Calculated properties

We ran PET-OMat (a learned potential that was trained on PBE), at its own relaxed structure and not DFT's on α-BeCl$_{2}$ (space group Ibam) and found that its unit cell volume is 338.5 Å³, its number of atoms in the cell is 12 and its volume per atom is 28.21 Å³.
We ran DFT-r2SCAN on TiTaVSi$_{6}$ (space group P2) and found that its volume of the unit cell is 123.0 Å³, its number of formula units Z is 1 and its volume per atom is 13.67 Å³.
We ran DFT-PBEsol on Sc$_{8}$Fe$_{2}$InGa$_{5}$ (space group I4/mmm) and found that its unit-cell volume is 564.0 Å³ and its number of formula units Z is 2.
We ran DFT-PBEsol on GeZnSi₂O₆ (space group P3m1) and found that its unit cell volume is 102.3 Å³ and its number of atoms in the cell is 10.
We ran DFT-PBE on CdZnPbO$_{4}$ (space group Pmma) and found that its unit cell volume (Z = 2) is 197.8 Å³.
When ZnS (space group Pm-3m) is calculated with DFT-HSE06, the unit cell volume (Z = 1) is 32.00 Å³ and the volume per atom is 16.00 Å³.
We ran DFT-r2SCAN on Ni2Pt3 (space group P-1) and found that its volume of the conventional unit cell is 552.0 Å³, its number of atoms in the cell is 40 and its volume per atom is 13.80 Å³.
When WTiMoS6 (space group P3m1) is calculated with r2SCAN+rVV10, the conventional cell volume (Z = 1) is 165.2 Å³.
When TiO(SO$_{4}$) (space group Pnma) is calculated with DFT-r2SCAN, the unit cell volume is 340.2 Å³ and the number of formula units Z is 4.
We ran DFT-r2SCAN on Y3IrTe2 (space group P-3m1) and found that its unit cell volume is 168.1 Å³, its number of formula units Z is 1 and its volume per atom is 28.01 Å³.
When PdCo$_{4}$Ag (space group F-43m) is calculated with EAM (force field), the unit cell volume (Z = 4) is 312.2 Å³ and the volume per atom is 13.01 Å³.
When Ni (space group Fm-3m) is calculated with DFT-PBE, the unit-cell volume (4 atoms) is 43.58 Å³.
When Cr$_{3}$Ge (space group Pm-3n) is calculated with DFT-HSE06, the volume of the conventional unit cell (8 atoms) is 92.12 Å³.
We ran DFT-PBE on Ru3Co2Ni (space group P4/mmm) and found that its volume of the conventional unit cell (Z = 1) is 75.06 Å³.
We ran DFT-r2SCAN on SiWO$_{5}$ (space group C2/c) and found that its unit-cell volume (28 atoms) is 352.1 Å³.
We ran rev-vdW-DF2 on AuSnSb$_{2}$ (space group Cmmm) and found that its unit cell volume is 218.5 Å³ and its number of atoms in the cell is 8.
When Pt4Cu3Sn (space group I4/mmm) is calculated with SevenNet-0 (machine-learned potential), the unit-cell volume (16 atoms) is 237.8 Å³ and the volume per atom is 14.86 Å³.
When Li5Ba (space group P6/mmm) is calculated with DFT-r2SCAN, the conventional cell volume (Z = 1) is 179.3 Å³.
When Fe (space group I4/mmm) is calculated with DFT-PBE, the unit cell volume (2 atoms) is 21.87 Å³.
We ran DFT-r2SCAN on Fe$_{3}$Ni (space group R-3m) and found that its volume of the conventional unit cell (hexagonal axes, Z = 3) is 137.8 Å³.
We ran HSE06+D3 on Bi2GeTe4 (space group R-3m) and found that its unit cell volume (hexagonal axes) is 638.0 Å³ and its number of atoms in the cell is 21.
We ran DFT-PBEsol on Lu3TeSe2H3 (space group R32) and found that its unit cell volume (hexagonal axes) is 429.2 Å³, its number of atoms in the cell is 27 and its volume per atom is 15.90 Å³.
When SnVO3F (space group C2/m) is calculated with r2SCAN+rVV10, the unit cell volume is 256.3 Å³ and the number of formula units Z is 4.
We ran PET-OMat-S (machine-learned potential) on GaAl$_{3}$P$_{2}$As$_{2}$ (space group P-4m2) and found that its unit cell volume (8 atoms) is 177.4 Å³.
When MgCdIn (space group F-43m) is calculated with HSE12s, the volume of the conventional unit cell is 307.8 Å³ and the number of formula units Z is 4.
When WMo$_{2}$NbO$_{8}$ (space group P2/m) is calculated with PET-MAD-S 1.6 (machine-learned potential), the unit cell volume is 134.1 Å³ and the number of formula units Z is 1.
We ran DFT-r2SCAN on V$_{4}$Pd (space group I4/mmm) and found that its unit cell volume is 135.7 Å³, its number of formula units Z is 2 and its volume per atom is 13.57 Å³.
We ran WC on LiMg (space group P4/mmm) and found that its unit-cell volume (2 atoms) is 40.29 Å³.
We ran DFT-PBE on Ta$_{2}$WCrN$_{2}$ (space group P4mm) and found that its cell volume V is 71.36 Å³, its number of atoms in the cell is 6 and its volume per atom is 11.89 Å³.
When Y$_{2}$IrGe$_{4}$ (space group Amm2) is calculated with DFT-r2SCAN, the volume of the conventional unit cell (Z = 2) is 283.6 Å³.
We ran DFT-r2SCAN on Nb$_{2}$Fe$_{21}$B$_{6}$ (space group Fm-3m) and found that its cell volume V is 1233 Å³ and its number of formula units Z is 4.
We ran vdW-DF2 on Mg$_{2}$SnGeO$_{6}$ (space group C2/m) and found that its volume of the unit cell is 218.1 Å³ and its number of formula units Z is 2.